r²SCAN+U predicts that Fe10OF19 [Amm2] has an electric field gradient Vzz at O of -4.55 ×10²¹ V/m², a ηQ(O) of 0.47, a magnitude of CQ(O) of 2.82 MHz and a frequency of the uppermost O NQR line of 0.812 MHz.
DFT (r2SCAN) gives tetragonal Ba2Rh4SbSn3 [P-4m2, #115] an electric field gradient Vzz at Ba of -0.53 ×10²¹ V/m², a ηQ(Ba) of 0.37, a magnitude of CQ(Ba) of 3.02 MHz, a frequency of the uppermost Ba NQR line of 1.54 MHz, an electric field gradient Vzz at Sb of -15.5 ×10²¹ V/m² and a ηQ(Sb) of 0.00.
r²SCAN+rVV10 predicts that C2H13B11KNO [C2/m] has an electric field gradient Vzz at K of -2.41 ×10²¹ V/m², a ηQ(K) of 0.37, a magnitude of CQ(K) of 3.52 MHz, a frequency of the uppermost K NQR line of 1.80 MHz, an electric field gradient Vzz at O of -13.2 ×10²¹ V/m² and a ηQ(O) of 0.46.
DFT (r2SCAN) predicts that Y3AgC [Pnma] has an electric field gradient Vzz at Ag of -12.7 ×10²¹ V/m², a ηQ(Ag) of 0.36, an electric field gradient Vzz at C of -0.32 ×10²¹ V/m² and a ηQ(C) of 0.96.